DFT results

Zr2TeSe6 (C2/m) was studied in MACE-MPA-0 (machine-learned potential), where its cell volume V equals 523.3 Å³, its number of formula units Z equals 2 and its volume per atom equals 29.07 Å³.